Calculated properties

ordered BaZrS0.5Se2.5 [No. 38] / PBE / unit cell volume: 573.6 Å³ / number of atoms in the cell: 20 / volume per atom: 28.68 Å³
Al2O3 [C2/c] / PBEsol / unit-cell volume (Z = 16): 748.8 Å³
RbTi5O8 [Pm] / r2SCAN / unit cell volume: 351.4 Å³ / number of atoms in the cell: 28
SrPb2As2 [No. 164] / r2SCAN / volume of the conventional unit cell (Z = 1): 158.4 Å³
Y3HgSe2 [No. 164] / r²SCAN+rVV10 / cell volume V (Z = 1): 150.1 Å³
Zr2CoNi [No. 225] / r2SCAN / unit-cell volume (16 atoms): 263.4 Å³ / volume per atom: 16.46 Å³
BaMg [P4/mmm] / HSE06 / unit-cell volume: 84.61 Å³ / number of formula units Z: 1 / volume per atom: 42.30 Å³
ZrTa3C4 [No. 166] / r2SCAN / cell volume (hexagonal axes): 277.2 Å³ / number of atoms in the cell: 24